formula	symmetry	method	remark	result
hexagonal AlB₂	#191	r2SCAN	-	unit cell volume 25.35 Å³; number of formula units Z 1
rhombohedral VAlO₃	#148	CHGNet 0.3.0 (machine-learned potential)	-	unit-cell volume (hexagonal axes, Z = 6) 292.3 Å³
tetragonal CuO	#131	r2SCAN	-	volume of the conventional unit cell (Z = 2) 42.93 Å³
triclinic C₂₀H₁₄MnS₁₀	#2	LDA+U	doubtful	conventional cell volume (Z = 1) 541.9 Å³
trigonal Rb₂W₃O₉(TeO₃)	#159	r2SCAN	-	unit cell volume (Z = 2) 566.3 Å³; volume per atom 15.73 Å³
TaPt5	C2/m	PBEsol	-	unit cell volume (Z = 2) 183.3 Å³
cubic NbMo	#221	PBEsol	-	unit cell volume 32.52 Å³; number of atoms in the cell 2
MgGa2S4	C2/c	HSE06+D3	-	cell volume V (84 atoms) 1685 Å³
monoclinic Sr₂Rh₂Sb	#15	r2SCAN	-	volume of the conventional unit cell (Z = 4) 485.6 Å³
rhombohedral Cs₂RbMg₃H₉	#166	SevenNet-0 (machine-learned potential)	-	unit cell volume (hexagonal axes, 45 atoms) 739.1 Å³
orthorhombic Sn₄PbSi₃	#25	r2SCAN	-	unit cell volume 236.5 Å³; number of atoms in the cell 8
hexagonal NaSnAs	#186	r2SCAN	-	cell volume V 163.9 Å³; number of atoms in the cell 6; volume per atom 27.32 Å³